| Crystal | Space group | Theory | Result |
|---|---|---|---|
| Ta3Mo13 intermetallic | No. 38 | DFT-r2SCAN | E_hull 18 meV per atom; cohesive energy 6.16 eV atom⁻¹; electronic density of states at the Fermi level N(E_F) 0.48 per eV per atom; bare electronic specific heat coefficient γ 18.2 mJ/(mol K²); density 11.59 g/cm^3; spin-orbit-corrected formation energy per atom -0.093 eV atom⁻¹ |
| NbMnPd2 intermetallic | No. 123 | DFT-r2SCAN | E_hull 139 meV per atom; cohesive energy 4.77 eV atom⁻¹; electronic density of states at the Fermi level N(E_F) 0.41 per eV per atom; bare electronic specific heat coefficient γ 3.88 mJ/(mol K²); density 9.85 g/cm^3 |
| La6As2P3Te | No. 12 | r²SCAN+rVV10 | E_hull 4 meV per atom; cohesive energy 5.58 eV atom⁻¹; electronic density of states at the Fermi level N(E_F) 0.21 per eV per atom; bare electronic specific heat coefficient γ 5.9 mJ/(mol K²); density 5.71 g/cm^3; spin-orbit-corrected formation energy per atom -1.862 eV atom⁻¹ |
| Nb3Mn3Ge2Si | No. 189 | DFT-r2SCAN | E_hull 0.0 meV per atom; cohesive energy 5.09 eV atom⁻¹; electronic density of states at the Fermi level N(E_F) 0.50 per eV per atom; bare electronic specific heat coefficient γ 10.71 mJ/(mol K²); density 7.55 g/cm^3 |
| Y4Ni3Ru intermetallic | No. 123 | DFT-r2SCAN | E_hull 31 meV per atom; cohesive energy 4.92 eV atom⁻¹; electronic density of states at the Fermi level N(E_F) 0.48 per eV per atom; bare electronic specific heat coefficient γ 9.04 mJ/(mol K²); density 6.83 g/cm^3 |
| palladium iridium selenide (Pd2IrSe2) | No. 72 | DFT-r2SCAN | E_hull 126 meV per atom; cohesive energy 4.26 eV atom⁻¹; electronic density of states at the Fermi level N(E_F) 0.35 per eV per atom; bare electronic specific heat coefficient γ 4.15 mJ/(mol K²); density 10.84 g/cm^3; spin-orbit-corrected formation energy per atom -0.176 eV atom⁻¹ |
| Nb3Rh2Pd | P4/mmm | DFT-r2SCAN | E_hull 20 meV per atom; cohesive energy 6.12 eV atom⁻¹; electronic density of states at the Fermi level N(E_F) 0.78 per eV per atom; bare electronic specific heat coefficient γ 11.10 mJ/(mol K²); density 10.36 g/cm^3 |
| platinum germanide (Pt5Ge2) | No. 15 | DFT-r2SCAN | E_hull 92 meV per atom; cohesive energy 5.44 eV atom⁻¹; electronic density of states at the Fermi level N(E_F) 0.39 per eV per atom; bare electronic specific heat coefficient γ 6.44 mJ/(mol K²); density 16.73 g/cm^3; spin-orbit-corrected formation energy per atom -0.237 eV atom⁻¹ |